We ran DFT (r2SCAN) on cesium bifluoride in P6_3/mmc and found that its unit-cell volume (8 atoms) is 187.1 Å³ and its volume per atom is 23.39 Å³.
We ran optB88-vdW on NaKInGaF6 in F-43m and found that its conventional cell volume is 588.4 Å³, its number of formula units Z is 4 and its volume per atom is 14.71 Å³.
When Be1 Ni2 Si1 in P4/mmm is calculated with hybrid DFT (HSE06), the unit cell volume is 39.26 Å³ and the number of atoms in the cell is 4.
When cubic perovskite cesium manganese fluoride is calculated with PBE+U, the unit-cell volume (Z = 1) is 84.47 Å³.
We ran r2SCAN+rVV10 on Ca2Y2Sn2O in I4/mmm and found that its cell volume V is 343.0 Å³ and its number of formula units Z is 2.
When As1 Ba3 Rh1 in P3m1 is calculated with DFT (r2SCAN), the unit cell volume (Z = 1) is 179.2 Å³.
We ran PET-OMat-S (machine-learned potential) on Co2 Fe1 Pt1 in P4mm and found that its unit cell volume (4 atoms) is 49.81 Å³ and its volume per atom is 12.45 Å³.
We ran SevenNet-l3i5 (machine-learned potential) on Au2 La3 in I4/mmm (remark: doubtful: it relaxed to a cell whose proportions differ from the given one's by over 8%) and found that its cell volume is 302.3 Å³ and its number of formula units Z is 2.
We ran DFT (PBEsol) on Ga2SbS in C2/m and found that its unit-cell volume (8 atoms) is 162.2 Å³ and its volume per atom is 20.27 Å³.
When In6 O12 W1 in R-3 is calculated with DFT (PBEsol), the unit cell volume (hexagonal axes, Z = 3) is 704.6 Å³.
We ran r2SCAN+U+rVV10 on Co1 In1 O5 Te1 in P2_1/c and found that its unit cell volume is 858.9 Å³ and its number of atoms in the cell is 64.
When Ag1 Se1 in I4/m is calculated with DFT (r2SCAN) (remark: doubtful), the unit cell volume is 397.6 Å³ and the number of atoms in the cell is 16.
We ran DFT (r2SCAN) on Cu1 K1 Na2 O2 in I4mm and found that its unit cell volume is 201.1 Å³, its number of atoms in the cell is 12 and its volume per atom is 16.76 Å³.
When Ge1 Si3 Sn2 in I-4m2 is calculated with PBEsol+SOC, the volume of the unit cell (Z = 2) is 302.7 Å³ and the volume per atom is 25.23 Å³.
When Cu2 Mn1 Se4 Zr1 in Fmm2 is calculated with DFT (PBEsol), the unit cell volume is 725.2 Å³, the number of formula units Z is 4 and the volume per atom is 22.66 Å³.
When Al6 Sb4 Te3 in Imm2 is calculated with r2SCAN+rVV10, the volume of the unit cell is 790.4 Å³, the number of formula units Z is 2 and the volume per atom is 30.40 Å³.
When Ba7 I6 O4 in C2/m is calculated with r2SCAN+rVV10, the unit cell volume is 1218 Å³ and the number of atoms in the cell is 34.
When corundum (alumina) is calculated with DFT (r2SCAN), the unit cell volume (hexagonal axes) is 254.4 Å³ and the number of formula units Z is 6.
We ran DFT (PBE) on Ti4TeSe3 in P-6m2 and found that its unit cell volume is 145.8 Å³ and its number of formula units Z is 1.
We ran DFT (LDA) on Hg2 Pb1 Se1 Te2 in I4/mmm and found that its unit cell volume (12 atoms) is 321.5 Å³.
When GeTi3O8 in R3m is calculated with DFT (PBEsol), the cell volume V (hexagonal axes, 36 atoms) is 842.5 Å³.
When As4 Rh4 Sm3 in Immm is calculated with DFT (r2SCAN), the cell volume (22 atoms) is 421.5 Å³ and the volume per atom is 19.16 Å³.
When Bi2 Hg1 O6 in P-31m is calculated with DFT (r2SCAN), the cell volume V is 130.8 Å³, the number of atoms in the cell is 9 and the volume per atom is 14.53 Å³.
When Au1 Dy1 Ge1 in P6_3mc is calculated with DFT (PBEsol), the volume of the unit cell is 122.3 Å³, the number of formula units Z is 2 and the volume per atom is 20.38 Å³.